compound	symmetry	case	method	remark	result
ordered ZnSe$_{0.75}$S$_{0.25}$	P$\bar{4}$3m	-	r2SCAN	-	vibrational entropy S$_{vib}$ at T = 50 K 8.2 J/(mol K); vibrational entropy S$_{vib}$ at T = 100 K 24.2 J/(mol K); vibrational entropy S$_{vib}$ at T = 200 K 50.6 J/(mol K); vibrational entropy S$_{vib}$ at T = 298 K 68.6 J/(mol K); vibrational entropy S$_{vib}$ at T = 600 K 102.4 J/(mol K); vibrational entropy S$_{vib}$ at T = 1000 K 127.6 J/(mol K)
Ce$_{4}$PaS$_{10}$	I4/m	-	r2SCAN	-	energy above the ground-state hull 18 meV per atom; atomization energy per atom 5.51 eV per atom; DOS(E$_{F}$) 0.70 per eV per atom; bare Sommerfeld coefficient 24.9 mJ/(mol K²); mass density 5.23 g/cm3; formation enthalpy with spin-orbit coupling -2.060 eV per atom
glassy iron-cobalt-phosphorus (72 at.% Fe, 17 at.% Co and 11 at.% P)	-	-	r2SCAN	a learned potential made the glass; some cells are partly ordered	vibrational entropy at 300 K 3.45 k_B per atom; zero-point energy per atom 38.6 meV per atom
Ni2AuCd	P4/mmm	-	PBEsol+DMFT	-	linear specific heat coefficient γ 13.720 mJ/(mol K²)
Co$_{2}$Ge(001) slab	P4/nmm	11.7-Å-thick slab	PBEsol+DMFT	-	linear specific heat coefficient γ 33.81 mJ/(mol K²)
TiWS2Se2	Cm	-	PBEsol+DMFT	-	linear specific heat coefficient γ 7.320 mJ/(mol K²)
Ti$_{2}$AgAu	Pmm2	superlattice period 3 + 3	PBEsol+DMFT	-	linear specific heat coefficient γ 27.864 mJ/(mol K²)
ordered CuIn$_{0.5}$Ga$_{0.5}$Se$_{2}$	I$\bar{4}$2m	-	r2SCAN	-	vibrational entropy S$_{vib}$ at T = 50 K 22.0 J/(mol K); vibrational entropy S$_{vib}$ at T = 100 K 58.4 J/(mol K); vibrational entropy S$_{vib}$ at T = 200 K 114.4 J/(mol K); vibrational entropy S$_{vib}$ at T = 298 K 151.6 J/(mol K); vibrational entropy S$_{vib}$ at T = 600 K 219.6 J/(mol K); vibrational entropy S$_{vib}$ at T = 1000 K 270.0 J/(mol K)
Sc$_{5}$AsTe$_{5}$	C2/m	-	r2SCAN+rVV10	-	energy above the ground-state hull 44 meV per atom; atomization energy per atom 4.78 eV per atom; DOS(E$_{F}$) 0.43 per eV per atom; bare Sommerfeld coefficient 11.1 mJ/(mol K²); mass density 5.44 g/cm3; formation enthalpy with spin-orbit coupling -1.445 eV per atom
VPd$_{6}$Sn	P4/mmm	-	r2SCAN	-	energy above the ground-state hull 3 meV per atom; atomization energy per atom 4.45 eV per atom; DOS(E$_{F}$) 0.39 per eV per atom; bare Sommerfeld coefficient 7.36 mJ/(mol K²); mass density 10.96 g/cm3; formation enthalpy with spin-orbit coupling -0.382 eV per atom
Ti$_{3}$Pd$_{12}$Al	P4/mmm	-	r2SCAN	-	energy above the ground-state hull 0.0 meV per atom; atomization energy per atom 4.84 eV per atom; DOS(E$_{F}$) 0.17 per eV per atom; bare Sommerfeld coefficient 6.2 mJ/(mol K²); mass density 10.22 g/cm3
FeCoSi$_{2}$	P4/mmm	-	PBEsol+DMFT	-	linear specific heat coefficient γ 13.904 mJ/(mol K²)
amorphous Si79Al21 oxynitride with 60% N	-	-	r2SCAN+rVV10	a learned potential made the glass	vibrational entropy at 300 K 1.35 k_B per atom; zero-point energy per atom 106 meV per atom
Sc$_{2}$MnAgC	P4/mmm	-	PBEsol+DMFT	not the ground state	linear specific heat coefficient γ 60.25 mJ/(mol K²)
ZrVO$_{4}$	C2/m	-	r2SCAN+U	-	vibrational entropy S$_{vib}$ at T = 50 K 5.4 J/(mol K); vibrational entropy S$_{vib}$ at T = 100 K 23.4 J/(mol K); vibrational entropy S$_{vib}$ at T = 200 K 68.4 J/(mol K); vibrational entropy S$_{vib}$ at T = 298 K 108.0 J/(mol K); vibrational entropy S$_{vib}$ at T = 600 K 196.2 J/(mol K); vibrational entropy S$_{vib}$ at T = 1000 K 268.8 J/(mol K)
Au5Sn with Ag on 4 of 20 Au sites	-	-	r2SCAN	-	relative volume change upon formation from the pure elements -4.25 %; enthalpy of formation -0.0575 eV/atom; energy with respect to the most stable combination of other phases 0.0067 eV/atom